First-principles data

ScTi2Ru3 in Cmmm, (1 0 0) slab
functional: DFT (r2SCAN)
surface formation energy: 2.60 J m-2

MoBC in Cmcm
functional: DFT (r2SCAN)
density: 7.39 g/cc
E_coh: 6.23 eV per atom
total DOS at the Fermi energy: 0.466 per eV per atom

EuOs2P2 in I4/mmm
functional: DFT (r2SCAN)
phonon cut-off frequency ν_max: 417 cm^-1
phonon band centre: 208 cm^-1
Debye temperature from the mean lattice vibrational frequency: 399 K
largest gap in the vibrational density of states (VDOS): 133 cm^-1
ZPVE: 38.7 meV/atom
cV(298 K): 0.188 J/g·K

VIr4Ga3 in I4/mmm
functional: r²SCAN with spin–orbit coupling
orbital moment per V atom (M ∥ c): 0.025 Bohr magnetons
orbital moment per Ir atom (M ∥ c): 0.002 Bohr magnetons
orbital moment of V for a-axis magnetisation: 0.000 Bohr magnetons
orbital moment of Ir for a-axis magnetisation: 0.006 Bohr magnetons

tetragonal InGaSb2(100) [zincblende (110)]/rhombohedral barium titanate (11-20) interface, fit 2
functional: r²SCAN+rVV10
work of separation per unit area: 0.606 J m-2
minimum distance across the interface d_min: 1.87 Å
dipole-induced potential shift at the interface: 0.689 eV

MgSnP in C2/m
functional: r²SCAN+rVV10
volume: 26.1 Å³/atom

LiEuPSe4 in Ama2
functional: r²SCAN+rVV10
Pugh's ratio B/G: 1.76
speed of sound (longitudinal): 3.32 km s⁻¹
vt: 1.89 km s⁻¹
Debye sound velocity vD: 2.10 km s⁻¹
Debye temperature θD: 213 K
minimum lattice thermal conductivity: 0.46 W m-1 K-1

Mg2CdZn4O7 in R3m, neutral Zn vacancy (site 3 of 4), 42-atom cell, from the pure elements
functional: rMS-RPBEl
remark: doubtful: it includes the strain energy of another functional's geometry
formation enthalpy: 5.12 eV

SnPbCdO2Cl2 in Cm
functional: r²SCAN+rVV10
density: 6.137 g/cc
mean nearest-neighbour (NN) spacing: 2.336 Å
unit-cell parameter a: 12.38 Å
cell parameter along the b axis: 3.718 Å
cell parameter along the c axis: 7.858 Å
conventional unit-cell parameter β: 125.9 deg

Pt3Sb in I4/mmm, (1 1 2) slab, terminated by a half layer of Pt over Pt
functional: DFT (r2SCAN)
vacuum work function: 4.91 eV

PrAg16Ga8Al7Se32 in P1
functional: HSEsol
enthalpy of formation: -0.67 eV per atom

BiIn2SbO8 in Cmmm
functional: DFT (r2SCAN)
6s orbital population per Bi atom (occupied states): 1.0
bismuth 6s band centre (filled states only, valence band top at zero): -9.08 eV
6p orbital population per Bi atom (occupied states): 1.1
bismuth 6p band centre (filled states only, valence band top at zero): -4.16 eV
5s orbital population per In atom (occupied states): 0.5
indium 5s band centre (filled states only, valence band top at zero): -4.95 eV

cupric selenate in P21/m, absolute temperature 300 K
functional: DFT (r2SCAN)
median phonon MFP for thermal transport: 13 nm
median group velocity of heat-carrying phonons: 2.6 km s⁻¹
median lifetime of heat-carrying phonons: 4.7 ps

PuH2Br6 in C2/c
functional: r²SCAN+rVV10
theoretical band gap: 0.80 eV

CoF2·2H2O in P-1
functional: r²SCAN+U+rVV10
2p orbital population per F atom (occupied states): 5.7
fluorine 2p band centre (filled states only, valence band top at zero): -3.82 eV

Sc8SbTe3 in Pm
functional: DFT (r2SCAN)
density of states at the Fermi energy: 0.68 per eV per atom

Pd7Au in Fm-3m
functional: DFT (r2SCAN)
unsigned on-site spin magnetic moment (Pd, w/ SOC): 0.32 Bohr magnetons
net spin moment μS from a spin-orbit calculation: 2.12 μB per formula unit

Ag3Pd in Pm-3m, fixed Ag3Cu cell
functional: hybrid DFT (HSE06)
lowest ω_opt(Γ) (< 0 if imaginary): 122.0 cm^-1

cubic LuMg(111)/hexagonal ruthenium(0001) interface
functional: r²SCAN+rVV10
work of separation per unit area: 3.71 J m-2
minimum distance across the interface d_min: 2.63 Å
work function difference (LuMg minus Ru): -2.07 eV

Pd2SnSb in P-6m2
functional: DFT (r2SCAN)
density of states at the Fermi energy: 0.35 per eV per atom

Cu2InAlSe4 in I-4, v_Cu, 2c site at fractional coordinates (0, 0.5, 0.25), growth optimized for forming this defect
functional: r²SCAN with HSE06 band edges
defect formation energy at mid-gap: -0.13 eV

Ca2PBr in R-3m
functional: r²SCAN+rVV10
lattice thermal conductivity κa at 300 K from r2SCAN BTE calculations: 3.18 W m-1 K-1
r2SCAN lattice thermal conductivity κL in the b direction at 300 K from the phonon Boltzmann equation: 3.18 W m-1 K-1
r2SCAN BTE lattice thermal conductivity along c at 300 K: 1.96 W m-1 K-1
phonon MFP at 50% of cumulative κL at 300 K from the Boltzmann transport equation with r2SCAN: 7.8 nm
directionally averaged lattice thermal conductivity κl at 300 K for a monoisotopic composition (Peierls–Boltzmann equation, r2SCAN): 2.80 W m-1 K-1
Γ_4ph/Γ_total of heat-carrying phonons at 300 K (r2SCAN, BTE): 16.3 %

NbPO5 in P4/nmm, +1.6% biaxial strain in the (100) plane, other dimensions held
functional: DFT-PBEsol
lowest ω_opt(Γ) (< 0 if imaginary): 77.41 cm^-1

film of ytterbium on Cd2SeTe(001)
functional: r²SCAN with HSE06 band edges
remark: this method failed a lab check: a barrier's change between two contacts on one III–V crystal; this method failed a lab check: a barrier's change between two nitrides or other such compounds on Si or Ge
EF − Ev at the interface: 1.46 eV